Simulation summary

| formula | symmetry | method | conventional cell volume (Z = 12) [Å³] |
|---|---|---|---|
| KC2N3 | P21/c, #14 | r2SCAN | 1092 |